r2SCAN predicts that orthorhombic Al3C2GaO2 (space group Fmm2, #42) (-1.6% [010] uniaxial strain) has a first-shell Ga bond distance (max.) of 1.904 angstrom and a ⟨ε⊥⟩ of 0.464 %.